Simulation summary

With DFT-r2SCAN, we obtain for Y2Rh3Al5 (Cmc21, #36) a plasma frequency of 3.24 eV, a rms Fermi velocity of 3.87 ×10⁵ m/s, a resistivity times mean free path of 19.1 ×10⁻¹⁶ Ω m², a lowest plasma frequency of 1.92 eV, a highest plasma frequency of 4.49 eV and a resistivity times mean free path along best axis of 10.5 ×10⁻¹⁶ Ω m². With DFT-HSE06, we obtain for K2MnGeSe4 (I-42m, #121) a calculated band gap of 2.60 eV.